Q: What does r2SCAN+U shifted to the HSE06 gap give for spiroffite (Mn2Te3O8)?
A: The refractive index in the long-wavelength limit is 1.98, the optical permittivity ε_opt is 3.93, the refractive index at 589 nm is 2.04, the Δn(λ → ∞) is 0.115, the refractive-index anisotropy at 589 nm is 0.127 and the V-number is 24.

Task: estimate the HSE06 hybrid DFT result for interstitial H in BaTiO3 (Amm2) (remark: further charges may be stable; By its imaginary polar vibration the perfect crystal would distort at 0 K, and these numbers are for the undistorted form).
Answer: free-to-bound emission linewidth at 300 K (hole capture in charge state 0) 0.72 eV

Task: estimate the r2SCAN meta-GGA result for orthorhombic Ti4W2Ge5 (Ibam).
Answer: real part of the dielectric function at 633 nm 3.2 and imaginary part of the dielectric constant at a wavelength of 633 nm 20

Q: What does r2SCAN+rVV10 give for the IrO2(110)/CrB(010) interface?
A: The ideal work of separation (W_sep) is 3.95 J/m², the shortest distance across the interface is 1.73 Å and the contact potential difference V_CPD is 1.86 eV.

Task: estimate the DFT-LDA result for orthorhombic ScInZr2C4 (Cmmm).
Answer: density of electronic states g(E) within roughly 0.2 eV on either side of the Fermi level 0.545 states/eV per atom

Task: estimate the r2SCAN meta-GGA result for cubic Ta5Mn24 (I-43m).
Answer: compression modulus 83 GPa

Q: What does DFT (PBEsol) give for orthorhombic TiTa2Ge6 (C222)?
A: The θD from the mean sound velocity is 447.6 K.

Task: estimate the r2SCAN meta-GGA result for LiLaGeO4 (Pbcn).
Answer: energy above the hull (EAH) 1 meV atom⁻¹, cohesive energy per atom 5.66 eV/atom and ρ_calc 5.44 g/cm^3

Q: What does r2SCAN meta-GGA give for hexagonal Pd5In (P-62m)?
A: The density of states at the Fermi level is 0.68 per eV per atom.

Q: What does r2SCAN meta-GGA give for hexagonal Nb3AlC2 (P63/mmc)?
A: The plasma energy ħω_p (r2SCAN) is 2.37 eV, the electrical resistivity of a square nanowire 8 nm wide at 300 K (r2SCAN) is 81.3 micro-ohm cm, the phonon-limited resistivity at 77 K from the Ziman formula (r2SCAN) is 5.16 micro-ohm cm, the Drude mean free time of electrons at 300 K from the r2SCAN functional is 15.0 fs, the temperature coefficient of resistivity (TCR) due to electron-phonon scattering at 300 K is 0.455 % per K and the ρ_max/ρ_min over crystal directions in r2SCAN is 1.66.

Task: estimate the r2SCAN+rVV10 result for monoclinic hafnium tritelluride (P21/m).
Answer: shear modulus μ 19 GPa and E 49 GPa

Q: What does r2SCAN meta-GGA give for Ba3SrLa4V8O24 (P4/mmm)?
A: The compression modulus is 184 GPa.